Calculations on C18S2F10 (P-1, triclinic) with r2SCAN+D4 yield a unit cell volume of 727.8 Å³ and a number of formula units Z of 2.
Calculations on TaRbTeO6 (P-31c, trigonal) with r2SCAN yield a unit cell volume of 305.8 Å³, a number of atoms in the cell of 18 and a volume per atom of 16.99 Å³.
With r2SCAN, we obtain for TiGa2BaO6 (R-3m, rhombohedral) a unit cell volume (hexagonal axes) of 2784 Å³ and a number of atoms in the cell of 240.
Calculations on Hg2CdMgS4 (I-42m, tetragonal) with PBEsol yield a unit cell volume of 392.4 Å³ and a number of formula units Z of 2.
With PBE, we obtain for VGd2LiO6 (P21/c, monoclinic) a unit cell volume of 227.4 Å³ and a number of formula units Z of 2.
Calculations on W4ZnMg3O16 (C2, monoclinic) with PBEsol yield a unit cell volume of 525.9 Å³ and a number of formula units Z of 2.
Calculations on CoWHf (Imma, orthorhombic) with r2SCAN yield a unit cell volume (12 atoms) of 191.6 Å³ and a volume per atom of 15.97 Å³.
With r2SCAN, we obtain for AlPt6Pd (P4/mmm, tetragonal) a unit cell volume of 119.5 Å³, a number of atoms in the cell of 8 and a volume per atom of 14.94 Å³.
With PBE, we obtain for face-centered cubic molybdenum a unit cell volume (4 atoms) of 64.03 Å³ and a volume per atom of 16.01 Å³.
With PBEsol, we obtain for Cu2PtLa (R3m, rhombohedral) a unit cell volume (hexagonal axes) of 226.8 Å³, a number of atoms in the cell of 12 and a volume per atom of 18.90 Å³.
Calculations on ThSiTe (P4/nmm, tetragonal) with r2SCAN yield a unit cell volume of 162.7 Å³ and a number of atoms in the cell of 6.
With HSE06, we obtain for SnIrMn2 (F-43m, cubic) (remark: not the ground state) a unit cell volume of 263.2 Å³, a number of formula units Z of 4 and a volume per atom of 16.45 Å³.
With r2SCAN, we obtain for MnErSi (Pnma, orthorhombic) a unit cell volume of 221.9 Å³ and a number of formula units Z of 4.
Calculations on Zn2Pt2LaH (I4/mmm, tetragonal) with r2SCAN yield a unit cell volume (12 atoms) of 208.2 Å³ and a volume per atom of 17.35 Å³.
Calculations on Ba4F4ICl3 (I4mm, tetragonal) with PBE yield a unit cell volume of 602.2 Å³, a number of formula units Z of 2 and a volume per atom of 25.09 Å³.
With PBE+D3(BJ), we obtain for ZnAg2SiS4 (P-3m1, trigonal) a unit cell volume of 150.6 Å³ and a number of formula units Z of 1.
With r2SCAN, we obtain for PtNi2IrSc2 (C2/m, monoclinic) a unit cell volume of 181.4 Å³, a number of atoms in the cell of 12 and a volume per atom of 15.11 Å³.
Calculations on Al2In3ScN6 (Cm, monoclinic) with PET-OMat-S (machine-learned potential) yield a unit cell volume (Z = 2) of 332.7 Å³ and a volume per atom of 13.86 Å³.
Calculations on InCu (P6/mmm, hexagonal) with SCAN yield a unit cell volume of 108.3 Å³ and a number of atoms in the cell of 6.
Calculations on Hf2Br3Cl3 (Pmmn, orthorhombic) with r2SCAN+rVV10 yield a unit cell volume (16 atoms) of 450.2 Å³.
Calculations on HfTa2Co9 (R-3m) with r2SCAN yield a unit cell volume (hexagonal axes) of 438.1 Å³ and a number of formula units Z of 3.
With SCAN, we obtain for LiI (Pm-3m) a unit cell volume (2 atoms) of 58.58 Å³.
Calculations on PdPtFe2 (Pmmm, orthorhombic) with SevenNet-l3i5 (machine-learned potential) yield a unit cell volume of 56.95 Å³ and a number of formula units Z of 1.
Calculations on Zr2N3H2 (R-3m, rhombohedral) with rev-vdW-DF2 yield a unit cell volume (hexagonal axes) of 219.4 Å³, a number of formula units Z of 3 and a volume per atom of 10.45 Å³.